Task: estimate the r2SCAN meta-GGA result for Sc₂Sr₂Si₂O [I4/mmm].
Answer: energy above the hull (EAH) 0.0 meV/atom, cohesive energy of the solid 4.86 eV per atom, DOS at the Fermi level 0.04 per eV per atom, band value of the electronic specific heat coefficient 0.70 mJ/(mol K²) and ρ_calc 3.57 g cm⁻³

Task: estimate the r2SCAN meta-GGA result for MgNi₆Al₃ intermetallic [P2₁/m].
Answer: energy above the hull (EAH) 39 meV/atom, cohesive energy of the solid 4.48 eV per atom, DOS at the Fermi level 0.52 per eV per atom, band value of the electronic specific heat coefficient 12.2 mJ/(mol K²) and ρ_calc 6.45 g cm⁻³

Task: estimate the r2SCAN meta-GGA result for Sr₂HfPt₄Ga₃ intermetallic [P4̄m2].
Answer: energy above the hull (EAH) 46 meV/atom, cohesive energy of the solid 5.06 eV per atom, DOS at the Fermi level 0.65 per eV per atom, band value of the electronic specific heat coefficient 15.4 mJ/(mol K²), ρ_calc 10.94 g cm⁻³ and formation energy with SOC -0.924 eV per atom

Task: estimate the r2SCAN meta-GGA result for La5NiGe2 [Pbam].
Answer: energy above the hull (EAH) 0.0 meV/atom, cohesive energy of the solid 4.67 eV per atom, DOS at the Fermi level 0.51 per eV per atom, band value of the electronic specific heat coefficient 9.68 mJ/(mol K²) and ρ_calc 6.46 g cm⁻³

Q: What does r2SCAN meta-GGA give for Zr₂GaSb (zirconium gallium antimonide) [P2₁/m]?
A: The energy above the hull (EAH) is 103 meV/atom, the cohesive energy of the solid is 4.90 eV per atom, the DOS at the Fermi level is 0.34 per eV per atom, the band value of the electronic specific heat coefficient is 3.24 mJ/(mol K²), the ρ_calc is 7.42 g cm⁻³ and the formation energy with SOC is -0.713 eV per atom.

Task: estimate the r2SCAN meta-GGA result for TbNiZn intermetallic [P6̄2m].
Answer: energy above the hull (EAH) 4 meV/atom, DOS at the Fermi level 0.69 per eV per atom, band value of the electronic specific heat coefficient 4.92 mJ/(mol K²) and ρ_calc 8.93 g cm⁻³

Task: estimate the r2SCAN meta-GGA result for MnCuAu₂ intermetallic [I4/mmm].
Answer: energy above the hull (EAH) 34 meV/atom, cohesive energy of the solid 3.68 eV per atom, DOS at the Fermi level 0.31 per eV per atom, band value of the electronic specific heat coefficient 2.96 mJ/(mol K²), ρ_calc 13.73 g cm⁻³ and formation energy with SOC -0.205 eV per atom

Task: estimate the r2SCAN meta-GGA result for W₂As₃ (tungsten arsenide) [P2₁/m].
Answer: energy above the hull (EAH) 63 meV/atom, cohesive energy of the solid 4.94 eV per atom, DOS at the Fermi level 0.35 per eV per atom, band value of the electronic specific heat coefficient 4.20 mJ/(mol K²), ρ_calc 10.88 g cm⁻³ and formation energy with SOC -0.019 eV per atom

Q: What does r2SCAN meta-GGA give for TiRh₈ intermetallic [I4/mmm]?
A: The energy above the hull (EAH) is 41 meV/atom, the cohesive energy of the solid is 5.63 eV per atom, the DOS at the Fermi level is 1.06 per eV per atom, the band value of the electronic specific heat coefficient is 22.50 mJ/(mol K²) and the ρ_calc is 11.6 g cm⁻³.

Task: estimate the r2SCAN meta-GGA result for Mg4Rh2PdAu [R-3m].
Answer: energy above the hull (EAH) 8 meV/atom, cohesive energy of the solid 3.77 eV per atom, DOS at the Fermi level 0.18 per eV per atom, band value of the electronic specific heat coefficient 3.36 mJ/(mol K²), ρ_calc 8.18 g cm⁻³ and formation energy with SOC -0.613 eV per atom

Q: What does r2SCAN meta-GGA give for V₂WCr₃ intermetallic [Cmmm]?
A: The energy above the hull (EAH) is 80 meV/atom, the cohesive energy of the solid is 4.58 eV per atom, the DOS at the Fermi level is 0.73 per eV per atom, the band value of the electronic specific heat coefficient is 10.38 mJ/(mol K²), the ρ_calc is 9.38 g cm⁻³ and the formation energy with SOC is 0.053 eV per atom.

Task: estimate the r2SCAN meta-GGA result for Pt₉Al₂Sn intermetallic [P4/mmm].
Answer: energy above the hull (EAH) 7 meV/atom, cohesive energy of the solid 5.75 eV per atom, DOS at the Fermi level 0.54 per eV per atom, band value of the electronic specific heat coefficient 15.2 mJ/(mol K²), ρ_calc 17.51 g cm⁻³ and formation energy with SOC -0.587 eV per atom

Q: What does r2SCAN meta-GGA give for ScNiPtZn intermetallic [F4̄3m]?
A: The energy above the hull (EAH) is 76 meV/atom, the cohesive energy of the solid is 4.67 eV per atom, the DOS at the Fermi level is 0.57 per eV per atom, the band value of the electronic specific heat coefficient is 5.36 mJ/(mol K²), the ρ_calc is 10.26 g cm⁻³ and the formation energy with SOC is -0.697 eV per atom.

Task: estimate the r2SCAN meta-GGA result for ZrTi4Mn5 [P4/mmm].
Answer: energy above the hull (EAH) 25 meV/atom, cohesive energy of the solid 4.16 eV per atom, DOS at the Fermi level 0.90 per eV per atom, band value of the electronic specific heat coefficient 21.2 mJ/(mol K²) and ρ_calc 6.11 g cm⁻³

Q: What does r2SCAN meta-GGA give for CrPd3Au [C2/c]?
A: The energy above the hull (EAH) is 15 meV/atom, the cohesive energy of the solid is 3.99 eV per atom, the DOS at the Fermi level is 0.91 per eV per atom, the band value of the electronic specific heat coefficient is 10.70 mJ/(mol K²), the ρ_calc is 12.3 g cm⁻³ and the formation energy with SOC is -0.153 eV per atom.

Task: estimate the r2SCAN+rVV10 result for Y₅Se₇ (yttrium selenide) [C2/m].
Answer: energy above the hull (EAH) 5 meV/atom, cohesive energy of the solid 5.57 eV per atom, DOS at the Fermi level 0.13 per eV per atom, band value of the electronic specific heat coefficient 3.8 mJ/(mol K²) and ρ_calc 5.37 g cm⁻³

Q: What does r2SCAN meta-GGA give for Sr2Rh3Sb2 [C2/m]?
A: The energy above the hull (EAH) is 118 meV/atom, the cohesive energy of the solid is 4.20 eV per atom, the DOS at the Fermi level is 0.54 per eV per atom, the band value of the electronic specific heat coefficient is 8.96 mJ/(mol K²), the ρ_calc is 7.33 g cm⁻³ and the formation energy with SOC is -0.627 eV per atom.

Q: What does r2SCAN meta-GGA give for Mn₃NiP₂ (manganese nickel phosphide) [Pmc2₁]?
A: The energy above the hull (EAH) is 0.0 meV/atom, the cohesive energy of the solid is 4.13 eV per atom, the DOS at the Fermi level is 0.16 per eV per atom, the band value of the electronic specific heat coefficient is 2.22 mJ/(mol K²) and the ρ_calc is 6.24 g cm⁻³.

Q: What does r2SCAN meta-GGA give for Co3SnGe2 [P6/mmm]?
A: The energy above the hull (EAH) is 7 meV/atom, the cohesive energy of the solid is 4.26 eV per atom, the DOS at the Fermi level is 0.32 per eV per atom, the band value of the electronic specific heat coefficient is 4.50 mJ/(mol K²), the ρ_calc is 8.53 g cm⁻³ and the formation energy with SOC is -0.062 eV per atom.

Q: What does r2SCAN+rVV10 give for Ba₂Pd₅Sb₄ (barium palladium antimonide) [Fmmm]?
A: The energy above the hull (EAH) is 96 meV/atom, the cohesive energy of the solid is 4.17 eV per atom, the DOS at the Fermi level is 0.35 per eV per atom, the band value of the electronic specific heat coefficient is 9.1 mJ/(mol K²), the ρ_calc is 8.00 g cm⁻³ and the formation energy with SOC is -0.719 eV per atom.

Task: estimate the r2SCAN meta-GGA result for MgIr₂Al₂ intermetallic [P4/mbm].
Answer: energy above the hull (EAH) 50 meV/atom, cohesive energy of the solid 5.43 eV per atom, DOS at the Fermi level 0.24 per eV per atom, band value of the electronic specific heat coefficient 2.85 mJ/(mol K²), ρ_calc 10.17 g cm⁻³ and formation energy with SOC -0.770 eV per atom

Q: What does r2SCAN meta-GGA give for Ba₂AuAl₇ intermetallic [P4̄m2]?
A: The energy above the hull (EAH) is 35 meV/atom, the cohesive energy of the solid is 3.62 eV per atom, the DOS at the Fermi level is 0.36 per eV per atom, the band value of the electronic specific heat coefficient is 8.5 mJ/(mol K²), the ρ_calc is 4.71 g cm⁻³ and the formation energy with SOC is -0.363 eV per atom.

Q: What does r2SCAN meta-GGA give for La2YRh4As3 [P-4m2]?
A: The energy above the hull (EAH) is 88 meV/atom, the cohesive energy of the solid is 5.32 eV per atom, the DOS at the Fermi level is 0.53 per eV per atom, the band value of the electronic specific heat coefficient is 12.4 mJ/(mol K²) and the ρ_calc is 8.46 g cm⁻³.

Task: estimate the r2SCAN meta-GGA result for HfCo₄Ag intermetallic [F4̄3m].
Answer: energy above the hull (EAH) 90 meV/atom, cohesive energy of the solid 4.77 eV per atom, DOS at the Fermi level 1.01 per eV per atom, band value of the electronic specific heat coefficient 14.22 mJ/(mol K²), ρ_calc 10.89 g cm⁻³ and formation energy with SOC -0.083 eV per atom